formula, space group, system, functional, median phonon mean free path for heat conduction [nm], median vg of heat-carrying phonons [km s⁻¹], median τph (heat carriers) [ps]
ordered Hf0.875Ti0.125O2, P-1, absolute temperature 300 K, r2SCAN, 43, 3.0, 12
Sc3GaO6, Cmc21, absolute temperature 300 K, r2SCAN, 21, 3.9, 4.2
strontium diselenite (SrSe2O5), P-1, absolute temperature 600 K, r2SCAN, 8.5, 2.1, 3.7
ordered Ba3As0.5P1.5, R3, absolute temperature 600 K, r2SCAN+rVV10, 11, 1.4, 7.5
Ca10(AsO4)6Se, P-3, at 300 K, r2SCAN, 5.8, 2.4, 2.2
Na3VO3S, R3c, absolute temperature 300 K, r2SCAN, 7.8, 2.5, 2.6
Ga2(SeO3)3, P63/m, at 300 K, r2SCAN, 64, 2.8, 22
Tb3NS3, Pnma, absolute temperature 300 K, r2SCAN, 21, 1.9, 11